Computed values

r2SCAN meta-GGA run on cubic Sc2IrIn in Fm-3m finished: net moment = 0.00 μB per formula unit